When CaAg2GeTe4 (I-42m) (temperature: 900, bands: hse06, carriers: holes, doping: 19) is calculated with AMSET without the carriers' screening of phonons (r²SCAN's bands fitted to HSE06's, with spin-orbit coupling), the AMSET thermopower at 900 K for 10¹⁹ cm⁻³ hole doping is 461 μV K⁻¹, the maximum p-type power factor at 900 K from AMSET is 12.8 μW/(cm K²), the (S²σ)_max for hole doping along the highest-PF axis (AMSET, T = 900 K) is 13.9 μW/(cm K²), the p-type power factor anisotropy at 900 K (AMSET, best-axis peak over worst-axis value at the same doping) is 1.3 and the peak p-type ZT at 900 K with an assumed lattice thermal conductivity is 0.83.